Task: estimate the r2SCAN result for Zn2NbTi3 (P4/mmm, #123).
Answer: fractional change in magnetic moment per fractional change in volume 3.14 and hydrostatic bulk modulus 111 GPa

Q: What does r2SCAN give for a random mixed crystal of Y1.75Gd0.25WO6 (P2_12_12_1, #19)?
A: The mean nearest-neighbor Gd–O bond distance is 2.36 angstrom and the mean nearest-neighbor Y–O bond distance is 2.33 angstrom.

Task: estimate the HSE06 result for V4Ta2O9 (P-3c1, #165).
Answer: calculated band gap 2.25 eV

Task: estimate the r2SCAN result for SrMgZnIn2 (I-4m2).
Answer: Sr-site Vzz 2.64 ×10²¹ V/m², electric field gradient asymmetry η at the strontium nucleus 0.00, magnitude of the Sr quadrupole coupling constant 19.5 MHz, position of the highest-frequency peak in the strontium NQR spectrum 3.25 MHz, Mg-site Vzz -0.72 ×10²¹ V/m² and electric field gradient asymmetry η at the magnesium nucleus 0.00

Task: estimate the r2SCAN result for gamma-sodium aluminate.
Answer: largest longitudinal piezoelectric stress constant 0.00 C/m², longitudinal piezoelectric d constant maximised over direction 0.0 pC/N, highest shear-mode piezoelectric charge coefficient 0.6 pC/N, hydrostatic piezoelectric strain coefficient (magnitude) 0.0 pC/N, maximum longitudinal piezoelectric voltage coefficient g33* 0.0 mV m/N and maximum piezoelectric coupling k² for the thickness mode 0.0 %

Task: estimate the r2SCAN with HSE06 band edges result for a H(i) center in Ta3Bi7O18 (P1, #1).
Answer: (+1/-1) transition level above the valence band 2.73 eV and (+1/-1) transition level below the conduction band 0.94 eV

Task: estimate the r2SCAN+rVV10 shifted to the HSE06 gap result for InPbSeI (R3m, #160).
Answer: calculated absorption edge offset above Eg 0.74 eV, energy at which direct absorption first reaches 10 per micrometre 2.00 eV, α at 589 nm (direct transitions only) 12 per μm and ideal solar cell efficiency for a 0.5 μm thick absorber with direct absorption only 15.3 %

Q: What does r2SCAN+rVV10 give for GaInSe3 (Cmc2_1, #36)?
A: The density-of-states mass md* for holes is 2.7 m_0, the 300 K effective density of valence-band states NV is 1.1e+20 cm⁻³ and the splitting of the top two valence bands is 0.05 eV.

Task: estimate the r2SCAN result for LiMnAs (P4/nmm).
Answer: magnetic moment per atom 0.00 Bohr magnetons per atom

Q: What does r2SCAN give for TaHfLaN3 (P2_1/m, #11)?
A: The average interband ε₂ between 800 and 2500 nm is 18.

Q: What does r2SCAN+U give for TlFeSe2O8 (R-3, #148)?
A: The Tl-site Vzz is 9.00 ×10²¹ V/m², the electric field gradient asymmetry η at the thallium nucleus is 0.00, the Fe-site Vzz is -0.72 ×10²¹ V/m², the electric field gradient asymmetry η at the iron nucleus is 0.02, the Se-site Vzz is -6.05 ×10²¹ V/m² and the electric field gradient asymmetry η at the selenium nucleus is 0.00.

Q: What does LDA give for a Nb(Pt) center in 1T-platinum ditelluride (11.1% Nb)?
A: The density of states within about 0.4 eV of the Fermi energy is 0.416 states/eV per atom.

Task: estimate the r2SCAN result for CuPtPdHf (I-4m2, #119).
Answer: Fermi-level DOS projected onto Hf 5d orbitals (per eV per Hf atom) 0.67, Fermi-level DOS projected onto Pd 4d orbitals (per eV per Pd atom) 0.093, Fermi-level DOS projected onto Pt 5d orbitals (per eV per Pt atom) 0.11 and Fermi-level DOS projected onto Cu 3d orbitals (per eV per Cu atom) 0.095

Task: estimate the r2SCAN with HSE06 band edges result for W-site vanadium in tristrontium tungstate (Sr3WO6) (R-3, #148) (site 3a at 0 0 0) (remark: further charges may be stable).
Answer: unpaired electron count at charge +1 0.00, unpaired electron count at charge -1 0.00 and unpaired electron count at charge -2 1

Q: What does r2SCAN give for Y2W2O7(TeO3)2 (P-1)?
A: The distance between the nearest tungsten and oxygen atoms is 1.74 angstrom, the distance between the nearest tellurium and oxygen atoms is 1.85 angstrom and the distance between the nearest yttrium and oxygen atoms is 2.26 angstrom.

Task: estimate the r2SCAN result for In2PtPdBa (P4/nmm, #129).
Answer: reflectivity (450 nm) 43 %, reflectivity (550 nm) 62 %, reflectivity (633 nm) 64 % and reflectivity (650 nm) 64 %

Task: estimate the vdW-DF-cx result for InFe2Y2 (Cmmm, #65) (-0.8% biaxial strain in the (010) plane).
Answer: calculated band gap 0.00 eV

Q: What does r2SCAN give for Fe4MnTi (F-43m, #216)?
A: The maximum magnetic moment on an individual atom is 3.64 μ_B, the magnetization is 1.71 T, the magnitude of the spin polarization at the Fermi level is 69 % and the magnetic energy difference ΔE = E_other − EFM (lowest-energy other order) is 137 meV per magnetic atom.

Task: estimate the r2SCAN result for In4ZnSr (Cmcm, #63).
Answer: Fermi-level DOS projected onto Sr 4d orbitals (per eV per Sr atom) 0.31, Fermi-level DOS projected onto Zn 3d orbitals (per eV per Zn atom) 0.009, Fermi-level DOS projected onto In 5s orbitals (per eV per In atom) 0.10 and Fermi-level DOS projected onto In 5p orbitals (per eV per In atom) 0.27

Q: What does r2SCAN give for Al2RuTa3C (Fd-3m, #227)?
A: The average Bader volume of Ta is 14.8 Å3, the average Bader volume of Ru is 27.8 Å3, the average Bader volume of Al is 7.7 Å3 and the average Bader volume of C is 11.6 Å3.

Task: estimate the HSE06 result for a B(i) center in amorphous O71.43Nb28.57 (remark: this method missed its lab check; a learned potential made the glass; only 3 of 6 sites gave a value).
Answer: site-to-site standard deviation of the vertical transition level (+2 → +3) relative to the valence band maximum 0.10 eV

Task: estimate the r2SCAN with HSE06 band edges result for the TaRu/GaN(0001) interface (remark: this method failed its lab check).
Answer: Schottky barrier to the conduction band 0.81 eV and Schottky barrier to the valence band 2.34 eV

Task: estimate the PBEsol+DMFT result for a Ru(Co) center (4-fold site) in Co5B2P (Fmmm, #69) (1 in 20).
Answer: largest screened d-shell local moment in the paramagnetic phase 0.379 μ_B and max. d-shell μ_inst 1.493 μ_B

Q: What does r2SCAN give for Nb4Ti3Ba2O18 (P2_1/c, #14)?
A: The Ba-site Vzz is 2.95 ×10²¹ V/m², the electric field gradient asymmetry η at the barium nucleus is 0.76, the magnitude of the Ba quadrupole coupling constant is 16.8 MHz and the position of the highest-frequency peak in the barium NQR spectrum is 9.18 MHz.

Task: estimate the r2SCAN result for Y8C3Se3S (R-3m, #166).
Answer: bare conduction-electron plasma energy Ep 2.56 eV, lowest principal unscreened plasma frequency 2.11 eV, lowest plasmon frequency 16.49 eV, solar energy absorption of an opaque layer 66 %, T_lum (film thickness 10 nm) 48 % and bandwidth of hyperbolic dispersion 0.00 eV

Q: What does rev-vdW-DF2 give for ZrHf3GeSi (C2, #5)?
A: The density of states within about 0.4 eV of the Fermi energy is 0.487 states/eV per atom and the alloy formation enthalpy from the I422 parent compounds Hf4GeSi and Zr4GeSi is -7.202 meV per atom.

Task: estimate the r2SCAN result for NiBaSi (P2_13, #198).
Answer: average partial charge on barium by Bader partitioning 1.17 e, average partial charge on nickel by Bader partitioning -0.75 e and average partial charge on silicon by Bader partitioning -0.43 e

Q: What does HSE06 give for In5TlS8 (C2/m, #12)?
A: The calculated smallest valence-to-conduction band separation at the same k-point is 2.67 eV and the calculated band gap with SOC is 2.60 eV.

Task: estimate the r2SCAN result for SnGa4Mg (P-1, #2).
Answer: Mg-site Vzz 1.00 ×10²¹ V/m², electric field gradient asymmetry η at the magnesium nucleus 0.97, magnitude of the Mg quadrupole coupling constant 4.79 MHz, position of the highest-frequency peak in the magnesium NQR spectrum 1.27 MHz, Sn-site Vzz -7.02 ×10²¹ V/m² and electric field gradient asymmetry η at the tin nucleus 0.63

Task: estimate the optB88-vdW result for a Cl(C) center in B1 titanium carbide (1 in 27) (remark: doubtful: it includes the strain energy of another functional's geometry).
Answer: substitution energy E_sub 0.37 eV

Task: estimate the r2SCAN result for HfSc3Na3O8 (R-3m, #166).
Answer: energy above the hull (EAH) 44 meV per atom, cohesive energy per atom 6.17 eV atom⁻¹, ρ 4.46 g/cc and ΔHf (incl. SOC) -3.211 eV atom⁻¹

Task: estimate the r2SCAN result for Ni8Si2As (C2/m, #12).
Answer: real relative permittivity (n² − k²) at 633 nm -3.5 and imaginary part of the dielectric function at 633 nm 17